Computed values

HSE06@PBE run on ordered Sb2Se1.5S1.5 (Pmn2_1), 2D sheet, 2 ML finished: surface electron affinity = 4.08 eV